First-principles data

Task: estimate the r2SCAN meta-GGA result for MgAu4In (space group Cmmm).
Answer: total spin moment 0.00 μB/formula unit

Task: estimate the r2SCAN+rVV10 result for Rb3YCl6 (space group Fm-3m).
Answer: total spin moment 0.00 μB/formula unit

Q: What does r2SCAN meta-GGA give for Y2AmF8 (space group C2/m)?
A: The total spin moment is 7.00 μB/formula unit.

Task: estimate the PBEsol+SOC result for Co2PtNi (space group Pmmm) (remark: another spin order may be lower).
Answer: total spin moment 4.47 μB/formula unit

Task: estimate the r2SCAN+rVV10 result for CrZr3Se8 (space group R-3m).
Answer: total spin moment 0.00 μB/formula unit

Task: estimate the r2SCAN meta-GGA result for TlPN2 (space group I-42d).
Answer: total spin moment 0.00 μB/formula unit

Task: estimate the r2SCAN meta-GGA result for GdAl23GeSi5O48 (space group P1) (remark: the magnetic order is undecided).
Answer: total spin moment 7.00 μB/formula unit

Task: estimate the r2SCAN meta-GGA result for La4Si3 (space group I4/mmm).
Answer: total spin moment 0.72 μB/formula unit

Task: estimate the r2SCAN+D4 result for NO2 (space group P3_1).
Answer: total spin moment 0.00 μB/formula unit

Task: estimate the r2SCAN meta-GGA result for CsTlZnB2O5 (space group P21/c).
Answer: total spin moment 0.00 μB/formula unit

Q: What does MS2 give for MnSn2 (space group I4/mcm) (remark: in its own antiferromagnetic order)?
A: The total spin moment is 0.00 μB/formula unit.

Q: What does r2SCAN+rVV10 give for Mn3HgTe4 (space group P1)?
A: The total spin moment is 0.00 μB/formula unit.

Q: What does r2SCAN meta-GGA give for K3MnO3 (space group P2_1/c)?
A: The total spin moment is 0.00 μB/formula unit.

Q: What does r2SCAN+rVV10 give for K4Ru2OCl10 (space group I4/mmm)?
A: The total spin moment is 0.00 μB/formula unit.

Q: What does r2SCAN meta-GGA give for Ca4Bi2O9 (space group R32)?
A: The total spin moment is 0.00 μB/formula unit.

Q: What does r2SCAN+rVV10 give for TiSn15Te16 (space group Im-3m) (remark: the magnetic order is undecided)?
A: The total spin moment is 1.99 μB/formula unit.

Q: What does r2SCAN meta-GGA give for Co21B6Sb2 (space group Fm-3m)?
A: The total spin moment is 24.94 μB/formula unit.

Q: What does r2SCAN+rVV10 give for Li2Sn3O7 (space group Pnma)?
A: The total spin moment is 0.00 μB/formula unit.

Q: What does r2SCAN meta-GGA give for BaHo2CuO5 (space group Pnma) (remark: in its own antiferromagnetic order; 4f moments left out)?
A: The total spin moment is 0.00 μB/formula unit.

Q: What does r2SCAN meta-GGA give for WPt6Ga (space group P4/mmm)?
A: The total spin moment is 0.00 μB/formula unit.

Task: estimate the r2SCAN meta-GGA result for LaHf3N4 (space group P63/mmc).
Answer: total spin moment 0.00 μB/formula unit

Task: estimate the r2SCAN+U+rVV10 result for CuCdCl4·4H2O (space group P-1).
Answer: total spin moment 1.00 μB/formula unit

Q: What does r2SCAN meta-GGA give for RbAsF6 (space group R-3)?
A: The total spin moment is 0.00 μB/formula unit.

Task: estimate the r2SCAN+U result for Na11HgMo4F22 (space group P-1).
Answer: total spin moment 0.00 μB/formula unit